Simulation summary

Calculations on tetragonal RhRu5V2 in #139 with r2SCAN yield a shear modulus μ of 146 GPa, an elastic modulus of 377 GPa, a Poisson's ratio of 0.29, a mass density of 11 g/cm³, a bulk modulus under hydrostatic loading of 298 GPa and a universal elastic anisotropy index of 0.84.

Calculations on triclinic C26H30Co2N16O6 in #2 with r²SCAN+rVV10 yield a shear modulus μ of 6.9 GPa, an elastic modulus of 18.5 GPa, a Poisson's ratio of 0.33, a mass density of 1.69 g/cm³, a bulk modulus under hydrostatic loading of 16.0 GPa and a universal elastic anisotropy index of 2.3.

Calculations on Zr3GeN2 in P63/mmc with r2SCAN yield a shear modulus μ of 102 GPa, an elastic modulus of 260 GPa, a Poisson's ratio of 0.28, a mass density of 7.14 g/cm³, a bulk modulus under hydrostatic loading of 193 GPa and a universal elastic anisotropy index of 0.14.

With r2SCAN, we obtain for monoclinic In3Cu3O8 in #14 a shear modulus μ of 56.0 GPa, an elastic modulus of 149 GPa, a Poisson's ratio of 0.33, a mass density of 6.50 g/cm³, a bulk modulus under hydrostatic loading of 141 GPa and a universal elastic anisotropy index of 0.43.